MnAu2Ag6 (P-1)
functional: HSE06 hybrid DFT
remark: another spin order may be lower
total spin moment: 4.59 μB per formula unit

PtRh$_5$V$_2$ (Amm2)
functional: r2SCAN meta-GGA
total spin moment: 0.00 μB per formula unit

InBiO$_4$ (P2$_1$/c)
functional: HSE06+D3
total spin moment: 0.00 μB per formula unit

Al$_3$Mn$_2$ (I4/mmm)
functional: DFT (PBEsol)
remark: other calculations of this phase find no net moment
total spin moment: 2.78 μB per formula unit

PdCo (P4/mmm)
functional: AM05
total spin moment: 2.23 μB per formula unit

Tl$_2$Au$_3$KAs$_2$ (R$\bar{3}$m)
functional: r2SCAN+rVV10
total spin moment: 0.00 μB per formula unit

In$_3$ScCl$_6$ (P2$_1$/c)
functional: r2SCAN+rVV10
total spin moment: 0.00 μB per formula unit

Z phase (NbCrN)
functional: r2SCAN meta-GGA
total spin moment: 0.00 μB per formula unit

L10 PtCo (P4/mmm)
functional: DFT (PBEsol)
total spin moment: 2.28 μB per formula unit

In7BAs8S32 (P-4)
functional: r2SCAN+rVV10
total spin moment: 0.00 μB per formula unit

MnTh$_2$N$_3$ (C2/m)
functional: r2SCAN meta-GGA
total spin moment: 0.00 μB per formula unit

Ta4MoCr (P4/mmm)
functional: r2SCAN meta-GGA
total spin moment: 0.00 μB per formula unit

Ni$_2$FeC$_6$N$_6$ (P$\bar{3}$1m)
functional: r2SCAN meta-GGA
total spin moment: 4.00 μB per formula unit

MnCuO$_2$F$_2$ (P2$_1$/c)
functional: PBE+U
remark: another spin order may be lower
total spin moment: 4.00 μB per formula unit

NaSrAs (Pnma)
functional: r2SCAN+rVV10
total spin moment: 0.00 μB per formula unit

NaBaHfSbO6 (P42/mmc)
functional: HSE06 hybrid DFT
total spin moment: 0.00 μB per formula unit

Co$_4$Mn$_3$Ge (I4/mmm)
functional: r2SCAN meta-GGA
total spin moment: 13.02 μB per formula unit

Ge$_3$Sb$_4$O$_{12}$ (I$\bar{4}$3d)
functional: r2SCAN meta-GGA
total spin moment: 0.00 μB per formula unit

KFeCrV$_2$O$_9$H (P2$_1$/m)
functional: r2SCAN meta-GGA
total spin moment: 0.00 μB per formula unit

Ga$_2$Mn$_3$VC$_2$ (P3m1)
functional: DFT (PBEsol)
remark: other calculations of this phase find no net moment
total spin moment: 4.81 μB per formula unit

GdEu$_2$O$_2$Cl$_3$ (C2/m)
functional: DFT (PBE)
total spin moment: 7.00 μB per formula unit

In$_2$CrSe$_2$S$_2$ (Imma)
functional: r2SCAN meta-GGA
remark: another spin order may be lower
total spin moment: 3.67 μB per formula unit

GaV$_3$C (Pm$\bar{3}$m)
functional: r2SCAN meta-GGA
remark: another spin order may be lower
total spin moment: 3.09 μB per formula unit

beryllium titanate (R$\bar{3}$c)
functional: DFT (PBE)
total spin moment: 0.00 μB per formula unit